Simulation summary

With the study of a defect (r2SCAN, along one configuration coordinate), we obtain for substitutional Cr on the Al site in cubic InAl3P4 [No. 215] a full width at half-maximum (FWHM) of the defect-related PL band at 300 K of 0.24 eV and a defect Huang-Rhys factor S of 5.1. With the study of a defect (r2SCAN, along one configuration coordinate), we obtain for Ta on Mo's site in AgMoO2(PO4) [P21/c] a full width at half-maximum (FWHM) of the defect-related PL band at 300 K of 0.58 eV and a defect Huang-Rhys factor S of 13.2. Calculations on V on C's site in C6H12O [Pc] with the study of a defect (r2SCAN+rVV10, along one configuration coordinate) yield a full width at half-maximum (FWHM) of the defect-related PL band at 300 K of 0.67 eV and a defect Huang-Rhys factor S of 8.4.